Calculated properties

crystal; symmetry; functional; ε″ (interband, 0.5 eV); ε″ (interband, 0.75 eV); ε″ (interband, 1 eV); ε″ (interband, 1.25 eV); ε″ (interband, 1.5 eV); ε″ (interband, 2 eV)
SrY3Al8; R3m; r2SCAN meta-GGA; 71; 43; 28; 24; 25; 30